monoclinic RbSi3BO8 (C2, #5) was studied in DFT-HSE06, where its computed least direct gap equals 7.17 eV and its computed band gap with spin-orbit coupling equals 7.04 eV.
monoclinic Cu3TeS2 (C2/m, #12) was studied in DFT-HSE06, where its computed band gap equals 0.00 eV.
Within MACE-MPA-0 (machine-learned potential), orthorhombic MgAgZn (Imma, #74) is found to have a formation energy of -0.16 eV per atom.
orthorhombic Na2TlPO4 (Imm2, #44) was studied in DFT-PBEsol, where its mean electron effective mass equals 0.70 electron masses.
cubic HfCo3 (Pm-3m, #221) (in the HfIr3 lattice) was studied in DFT-r2SCAN (remark: doubtful), where its lowest optical phonon at the zone centre (negative if imaginary) equals 35.44 cm⁻¹.
Within r2SCAN with HSE06 band edges, Sn substituting for Ga (Sn_{Ga}) in tetragonal MgGa2SiN4 (I-42m, #121) (remark: further charges may be stable) is found to have a unpaired electrons (charge +1) of 0.00 and a unpaired electrons (charge 0) of 1.
orthorhombic MgFeGeO4 (Imma, #74) (for T = 600 K) was studied in r2SCAN+U, where its cubic forces at classical thermal displacements percent of harmonic equals 23, its four phonon percent of heat carrying phonons scattering equals 6 and its tunnelling percent of conductivity equals 8.
monoclinic K3MnO3 (P21/c, #14) was studied in r2SCAN+U, where its shear modulus equals 18.9 GPa, its Young's modulus equals 49.4 GPa, its Poisson ratio equals 0.31, its density equals 2.89 g/cm³, its hydrostatic bulk modulus equals 42.1 GPa and its universal anisotropy index equals 0.64.
monoclinic CaEuI4 (P2/m, #10) was studied in r2SCAN+rVV10 shifted to the HSE06 gap, where its refractive index at 589 nm (perpendicular to the ab plane) equals 1.88, its refractive index at 589 nm (along a) equals 1.92 and its refractive index at 589 nm (along b) equals 1.93.
triclinic C7H15NO10Zn (P-1, #2) was studied in r2SCAN+rVV10, where its computed band gap equals 3.39 eV.
Within r2SCAN+rVV10, tetragonal BaIn2Sb (P4mm, #99) is found to have a volume of 33.2 Å³ per atom.
orthorhombic TiPd3Au2 (Cmmm, #65) was studied in DFT-r2SCAN, where its elastic constant (C44) equals 80.6 GPa, its elastic constant (C55) equals 97.2 GPa and its elastic constant (C66) equals 67.1 GPa.
Within DFT-r2SCAN, monoclinic SrAg7F12 (Cm, #8) is found to have a nearest neighbours (Ag–F) of 2.10 Å and a nearest neighbours (Sr–F) of 2.50 Å.
monoclinic Sc6SnAs2Te3 (C2/m, #12) was studied in DFT-r2SCAN, where its unscreened plasma energy of free electrons equals 3.15 eV, its least unscreened plasma energy over polarisations equals 2.49 eV, its lowest plasmon equals 16.45 eV, its sunlight absorbed by an opaque piece equals 60 %, its daylight through a 10 nm film equals 42 % and its width of hyperbolic range equals 0.00 eV.
triclinic C7H12Li2O11S (P-1, #2) was studied in r2SCAN+rVV10, where its electron density of states mass equals 12 m_e, its effective density of conduction states at 300 K equals 1.1e+21 per cm³, its distance to the next conduction band equals 0.14 eV, its hole mass equals 31 m_e, its hole density of states mass equals 14 m_e and its effective density of valence states at 300 K equals 1.3e+21 per cm³.
tetragonal SrMnZnSb (P4/nmm, #129) was studied in MACE-MPA-0 (machine-learned potential) (remark: not the ground state; doubtful: it relaxed to a cell whose proportions differ from the given one's by over 8%), where its lowest optical phonon at the zone centre (negative if imaginary) equals 35.49 cm⁻¹.